Calculated properties

r2SCAN+rVV10 predicts that amorphous Ta54Ti36Si10 oxide (remark: a learned potential made the glass; this method failed its lab check; its conductivities tend to be low) has a thermal conductivity at 100 K from Allen-Feldman theory of 0.367 W/m-K, a thermal conductivity at 150 K from Allen-Feldman theory of 0.518 W/m-K, a thermal conductivity at 200 K from Allen-Feldman theory of 0.630 W/m-K, a thermal conductivity at 250 K from Allen-Feldman theory of 0.714 W/m-K, a thermal conductivity at 400 K from Allen-Feldman theory of 0.859 W/m-K and a thermal conductivity at 500 K from Allen-Feldman theory of 0.908 W/m-K.
r2SCAN with HSE06 band edges predicts that a Va_{Mg} center in calcium ferrite-type MgAl2O4 (in the growth limit that most favours this defect) (remark: further charges may be stable) has an energy of defect formation with the Fermi level at the gap centre of -1.61 eV.
r²SCAN gives Ta3Ru (space group Cmcm) an average Bader charge of Ta of 0.46 e and an average Bader charge of Ru of -1.37 e.
r²SCAN gives ZrTi3N4 (space group Cmmm) a SC gap of 2.1 meV, a relative variation of the superconducting energy gap Δ of 35 %, a London length λ_L of 37 nm, a coherence length of 39 nm, a phonon-enhanced Sommerfeld coefficient of 14 mJ/(K² mol of formula units) and a total DOS at the Fermi level (both spins) of 0.41 per eV per atom.
r²SCAN predicts that Ag4SiGeS6 (space group Cm) has a nearest-neighbor distance averaged over S atoms of 2.166 Å.
r2SCAN0 predicts that orthorhombic perovskite AgNbO3 (space group Pbcm) has a ΔH_f of -2.1 eV per atom.
r2SCAN+rVV10 predicts that C10H10Cl2N2 (space group P-1) has a number of 2p electrons per carbon atom in filled states of 2.8, a centroid of the occupied C 2p PDOS (E_VBM = 0) of -4.95 eV, a number of 1s electrons per hydrogen atom in filled states of 0.7, a centroid of the occupied H 1s PDOS (E_VBM = 0) of -5.24 eV, a number of 2p electrons per nitrogen atom in filled states of 3.4 and a centroid of the occupied N 2p PDOS (E_VBM = 0) of -4.21 eV.
r²SCAN predicts that CaSnN2 (space group R-3m) has an electron–LO-phonon coupling constant α_e of 0.623, an electron-polaron binding energy E_b of 47 meV, an electron polaron effective mass of 0.23 m_e and an effective LO phonon energy ħω_LO of 75 meV.